According to r2SCAN+rVV10, tetragonal SrAc₂Se₄ [I4̄2d] has an avg. Bader charge (Sr) of 1.51 e, an avg. Bader charge (Ac) of 1.99 e and an avg. Bader charge (Se) of -1.37 e. According to r2SCAN, PdPt3Ga4 [R3] has an avg. Bader charge (Pd) of -0.43 e, an avg. Bader charge (Pt) of -0.86 e and an avg. Bader charge (Ga) of 0.76 e. According to r2SCAN, NbRh5Ge [P4/mmm] has an avg. Bader charge (Nb) of 1.53 e, an avg. Bader charge (Rh) of -0.38 e and an avg. Bader charge (Ge) of 0.37 e. According to r2SCAN+rVV10, monoclinic C₃H₅AgOS₂ [P2₁/c] has an avg. Bader charge (Ag) of 0.45 e, an avg. Bader charge (H) of 0.04 e, an avg. Bader charge (C) of 0.19 e, an avg. Bader charge (O) of -1.13 e and an avg. Bader charge (S) of -0.04 e. According to r2SCAN, Cu3PdO6 [P2/m] has an avg. Bader charge (Cu) of 1.33 e, an avg. Bader charge (Pd) of 1.48 e and an avg. Bader charge (O) of -0.91 e. At the r2SCAN+rVV10 level, monoclinic C₁₈H₁₇NO₄ [P2₁] shows an avg. Bader charge (C) of 0.27 e, an avg. Bader charge (H) of 0.07 e, an avg. Bader charge (O) of -1.18 e and an avg. Bader charge (N) of -1.26 e. According to r2SCAN+U, graftonite-type Fe₃(PO₄)₂ has an avg. Bader charge (Fe) of 1.53 e, an avg. Bader charge (P) of 3.88 e and an avg. Bader charge (O) of -1.54 e. According to r2SCAN, rhombohedral CmIrH₆ [R3̄m] has an average QTAIM charge on Cm of 1.98 e, an avg. Bader charge (Ir) of 0.00 e and an avg. Bader charge (H) of -0.33 e. According to r2SCAN, orthorhombic Zr₂Rh₂Ga [Immm] has an avg. Bader charge (Zr) of 1.56 e, an avg. Bader charge (Rh) of -1.54 e and an avg. Bader charge (Ga) of -0.05 e. According to r2SCAN+rVV10, orthorhombic AgScSnTe₃ [Cmcm] has an avg. Bader charge (Ag) of -0.02 e, an avg. Bader charge (Sc) of 1.68 e, an avg. Bader charge (Sn) of 0.80 e and an avg. Bader charge (Te) of -0.82 e. According to r2SCAN, monoclinic ordered Hf₀.₅Zr₀.₅CoSb [Pm] has an avg. Bader charge (Hf) of 1.56 e, an avg. Bader charge (Zr) of 1.51 e, an avg. Bader charge (Co) of -0.95 e and an avg. Bader charge (Sb) of -0.59 e.